Simulation summary

Formula; Symmetry; Functional; Remark; Result
V2KO4; No. 11; r2SCAN+U; -; "unit-cell volume (Z = 2) 189.8 Å³; volume per atom 13.56 Å³"
PbFCl-type calcium fluorobromide; No. 129; r2SCAN; -; "unit cell volume 123.7 Å³; number of formula units Z 2"
gold monoselenide (AuSe); No. 12; PBE; -; "volume of the conventional unit cell 227.0 Å³; number of atoms in the cell 8; volume per atom 28.38 Å³"
La3AlC; Pm-3m; r2SCAN+rVV10; -; "conventional cell volume 140.5 Å³; number of formula units Z 1; volume per atom 28.10 Å³"
PbLi4S4; No. 121; r2SCAN+rVV10; -; "cell volume V 390.2 Å³; number of atoms in the cell 18"
Sn2Sr3GeF18; No. 71; r2SCAN; -; "volume of the conventional unit cell 972.2 Å³; number of formula units Z 2"
MgY2GeO6; No. 14; PBE; -; "unit cell volume 225.6 Å³; number of atoms in the cell 20"
vanadium disilicide (VSi2); No. 70; SevenNet-l3i5 (machine-learned potential); -; "cell volume 305.8 Å³; number of formula units Z 8"
CoLiCsF4; No. 123; rVV10; not the ground state; "unit cell volume 113.9 Å³; number of atoms in the cell 7"
PtSnNbS6; No. 146; r2SCAN+rVV10; -; volume of the conventional unit cell (hexagonal axes, Z = 3) 580.1 Å³
Tl2WO4; C2; r2SCAN; -; "unit cell volume 552.2 Å³; number of formula units Z 4"
Ag2PdSn; P4/mmm; PBEsol; -; "unit-cell volume (Z = 1) 68.66 Å³; volume per atom 17.17 Å³"
Ga2In2As3Sb; No. 8; LDA; -; cell volume (16 atoms) 418.9 Å³
Cd2SeTe; P3m1; PBEsol+D3; -; "volume of the conventional unit cell 119.7 Å³; number of formula units Z 1"
GaMg; No. 2; PET-OMat-S (machine-learned potential); -; "unit-cell volume 315.3 Å³; number of atoms in the cell 16"
Be2Mg2STe3; P-4m2; HSE06; -; "cell volume V (8 atoms) 200.6 Å³; volume per atom 25.08 Å³"
Sn4S7Se; No. 160; MACE-MPA-0 (machine-learned potential); -; "unit-cell volume (hexagonal axes) 875.8 Å³; number of formula units Z 3; volume per atom 24.33 Å³"
NiPtFe2; No. 47; EAM (force field); -; cell volume (Z = 1) 47.30 Å³
NbSiC2; P63mc; PET-OMAD-S (machine-learned potential); -; "unit-cell volume (8 atoms) 97.49 Å³; volume per atom 12.19 Å³"
Pt2Zr2Ca; No. 139; PET-OMat-S (machine-learned potential); -; "volume of the unit cell 234.2 Å³; number of atoms in the cell 10; volume per atom 23.42 Å³"
Li2PbGeS4; I-42m; LDA; -; "unit-cell volume 314.2 Å³; number of atoms in the cell 16"
Tc2RhO6; No. 162; r2SCAN; -; "volume of the unit cell 92.61 Å³; number of formula units Z 1"
FeNi; No. 166; PBE; -; "volume of the conventional unit cell (hexagonal axes) 67.80 Å³; number of formula units Z 3"
AuK2As; No. 15; r2SCAN; -; "conventional cell volume (16 atoms) 524.8 Å³; volume per atom 32.80 Å³"
InAl3As3Sb; P3m1; HSE06; -; "conventional cell volume 206.6 Å³; number of formula units Z 1; volume per atom 25.83 Å³"
AgCuAl; Ama2; r2SCAN; -; "cell volume (Z = 4) 172.5 Å³; volume per atom 14.37 Å³"
In3GaP2Sb2; R3m; PBEsol; -; "unit cell volume (hexagonal axes) 679.5 Å³; number of atoms in the cell 24"
SnAu2In2; No. 164; r2SCAN+SOC; -; unit cell volume (5 atoms) 117.8 Å³
Sc2HfCu; P4/mmm; r2SCAN; -; "cell volume 80.33 Å³; number of atoms in the cell 4"
LiCaAlBi2; P2/m; HSE06; -; cell volume V (10 atoms) 277.9 Å³
Sb4P2TeS3; No. 8; HSE06+D3; -; unit cell volume (20 atoms) 495.7 Å³
copper selenate (CuSeO4); No. 63; PBEsol; -; volume of the unit cell (Z = 4) 286.4 Å³